| crystal | space group | functional | result |
|---|---|---|---|
| Ni3Ti-type HfPd3 | - | DFT (PBEsol) | cell volume 247.2 Å³; number of atoms in the cell 16 |
| MgZrAs2Se6 | P-3m1, No. 164 | r²SCAN+rVV10 | cell volume (80 atoms) 1865 Å³; volume per atom 23.31 Å³ |
| MnIn2TiO6 | P-6m2, No. 187 | PET-OMat-S (machine-learned potential) | cell volume 126.3 Å³; number of atoms in the cell 10; volume per atom 12.63 Å³ |
| Rb3CoH6 | Fm-3m, No. 225 | PET-OMat-S (machine-learned potential) | cell volume (Z = 4) 630.2 Å³ |
| PdSi | P2_13, No. 198 | DFT (PBE) | cell volume 116.3 Å³; number of atoms in the cell 8; volume per atom 14.54 Å³ |
| BaCoRuH6 | Cc, No. 9 | r²SCANh | cell volume 397.8 Å³; number of formula units Z 4 |
| BiSbSeTe2 | P2/m, No. 10 | PET-OMat-S+D3(BJ) (machine-learned potential) | cell volume (10 atoms) 307.1 Å³ |
| Ba2Mo2CO5 | P4/mmm, No. 123 | MS-PBEl | cell volume (10 atoms) 136.1 Å³ |
| TiW2 | Fmmm, No. 69 | EAM (force field) | cell volume 197.2 Å³; number of formula units Z 4; volume per atom 16.44 Å³ |
| Zn4As2IBr | I-4, No. 82 | PET-OMAD-S (machine-learned potential) | cell volume 408.3 Å³; number of atoms in the cell 16 |
| AgVO3 | R-3, No. 148 | r2SCAN meta-GGA | cell volume (hexagonal axes) 356.1 Å³; number of atoms in the cell 30 |
| CaLa3Mn3I | R-3m, No. 166 | DFT (PBE) | cell volume (hexagonal axes, 24 atoms) 647.0 Å³ |
| Ba2AuAs | Fm-3m | PET-OMat-S (machine-learned potential) | cell volume (Z = 4) 524.6 Å³ |
| La2IrTe | R-3m, No. 166 | r²SCAN+rVV10 | cell volume (hexagonal axes) 358.6 Å³; number of atoms in the cell 12 |
| Hf3TiTe8 | P2/m, No. 10 | PBE+D3(BJ) | cell volume 330.9 Å³; number of formula units Z 1 |
| BiGaSb2O8 | C2/c | r2SCAN meta-GGA | cell volume (Z = 4) 569.8 Å³ |
| Pb15TaTe24 | P1, No. 1 | r²SCAN+rVV10 | cell volume 1353 Å³; number of atoms in the cell 40 |
| Si(BO3)Cl | P-1 | vdW-DF-cx | cell volume 208.1 Å³; number of formula units Z 2 |
| CaScCu2Ga2 | P-3m1, No. 164 | HSE12 | cell volume 113.9 Å³; number of formula units Z 1 |
| HgCdSeTe | Pmm2, No. 25 | Stillinger-Weber (force field) | cell volume 123.1 Å³; number of formula units Z 1 |
| GeSc2Te4 | R3m, No. 160 | optB88-vdW | cell volume (hexagonal axes) 639.3 Å³; number of atoms in the cell 21; volume per atom 30.44 Å³ |
| TaNbO5 | C2/m | CHGNet 0.3.0 (machine-learned potential) | cell volume 400.2 Å³; number of formula units Z 4; volume per atom 14.29 Å³ |
| LaTi2Ir2 | I4/mmm, No. 139 | DFT (PBEsol) | cell volume 195.2 Å³; number of atoms in the cell 10 |
| Rb2ZrF6 | P-3m1, No. 164 | rVV10 | cell volume (Z = 1) 155.1 Å³; volume per atom 17.23 Å³ |